With r²SCAN, we obtain for CoMnAs (#62) a cell volume V of 159.4 Å³ and a number of formula units Z of 4.
With vdW-DF2, we obtain for SnZnSe2 (P3m1) a unit cell volume (8 atoms) of 256.2 Å³.
With r2SCAN+U, we obtain for Ga₄NiCdO₈ (#160) a cell volume (hexagonal axes) of 454.4 Å³ and a number of atoms in the cell of 42.
Calculations on Zn₂Hf₃Mg₂ (#65) with r²SCAN yield a unit cell volume (14 atoms) of 282.7 Å³ and a volume per atom of 20.19 Å³.
Calculations on GaCuSi₂O₆ (#146) with MACE-MPA-0 (machine-learned potential) yield a volume of the unit cell (hexagonal axes) of 280.9 Å³ and a number of atoms in the cell of 30.
With r2SCAN+D3(BJ), we obtain for HgCd₂S₂Te (#156) a volume of the unit cell of 168.9 Å³ and a number of atoms in the cell of 6.
With EAM (force field), we obtain for AlCu₄ (#166) a conventional cell volume (hexagonal axes, 15 atoms) of 185.8 Å³.
Calculations on InCu₂AgNi₂ (#156) with PBEsol yield a cell volume of 79.64 Å³ and a number of atoms in the cell of 6.
With r²SCAN, we obtain for Zn₃BeO₄ (#121) a cell volume (16 atoms) of 164.9 Å³.
With HSE06, we obtain for Ir₄EuSrGe₄ (#65) a conventional cell volume of 373.9 Å³, a number of atoms in the cell of 20 and a volume per atom of 18.70 Å³.
With r²SCAN, we obtain for Y4CSe3 (I4/mmm) a conventional cell volume (16 atoms) of 358.4 Å³ and a volume per atom of 22.40 Å³.
Calculations on ZrPt₇Na₁₆H₁₆F₆₄ (#12) with r²SCAN yield a unit cell volume (208 atoms) of 2388 Å³ and a volume per atom of 11.48 Å³.
Calculations on MoV₂O₇ (#4) with r2SCAN+U+rVV10 yield a volume of the conventional unit cell (Z = 8) of 840.0 Å³.
Calculations on Al₂PAs (#156) with PBE yield a conventional cell volume of 88.62 Å³, a number of formula units Z of 1 and a volume per atom of 22.15 Å³.
Calculations on ZnTa2N4 (Fd-3m) with WC yield a unit cell volume (Z = 8) of 660.1 Å³.
With PBE, we obtain for ZrAgKSe₃ (#63) a cell volume of 631.7 Å³ and a number of formula units Z of 4.
Calculations on Mo₂CsO₆ (#227) with PBE yield a volume of the unit cell of 1122 Å³ and a number of atoms in the cell of 72.
With PBEsol, we obtain for Na7Co2O6 (C2/c) a unit cell volume of 848.4 Å³ and a number of formula units Z of 4.
Calculations on Ti₂Sc₃K₄S₁₀ (#12) with PBEsol yield a cell volume (38 atoms) of 854.6 Å³.
With PET-MAD-S 1.6+D3(BJ) (machine-learned potential), we obtain for Cs₄RbCl₃Br₂ (#123) a cell volume of 353.8 Å³ and a number of atoms in the cell of 10.
Calculations on TiFe₂K₂O₆ (#20) with HSE06 yield a conventional cell volume (44 atoms) of 791.1 Å³ and a volume per atom of 17.98 Å³.
Calculations on Ta5Pt2 (I4/mmm) with r2SCAN+rVV10 yield a volume of the conventional unit cell (14 atoms) of 239.8 Å³.
With r²SCAN, we obtain for IrSi2 (Fm-3m) a unit cell volume (Z = 4) of 182.9 Å³.
Calculations on Ti6NiSb2 (P-62m) with r²SCAN yield a cell volume V of 157.1 Å³ and a number of formula units Z of 1.
Calculations on ZrSi₅N₈ (#82) with PBEsol yield a volume of the unit cell of 294.8 Å³ and a number of formula units Z of 2.
With MACE-MPA-0 (machine-learned potential), we obtain for PdCo3SiGe3 (Cm) a unit-cell volume (Z = 2) of 220.1 Å³.
With r²SCAN, we obtain for Cd₂Hg₃ (#43) a unit-cell volume (40 atoms) of 996.8 Å³.
Calculations on MoTi₅ (#123) with AM05 yield a volume of the conventional unit cell (Z = 1) of 97.49 Å³.
With PBE, we obtain for Heusler SnMnNi₂ a conventional cell volume (Z = 4) of 222.5 Å³.
With r²SCAN, we obtain for WNb₃O₅ (#38) a volume of the unit cell of 217.8 Å³ and a number of atoms in the cell of 18.
Calculations on AgWF8 (P21/m) with r2SCAN+U yield a volume of the unit cell of 323.4 Å³ and a number of atoms in the cell of 20.
With r²SCAN, we obtain for WHfO₅ (#31) a unit cell volume (14 atoms) of 198.8 Å³ and a volume per atom of 14.20 Å³.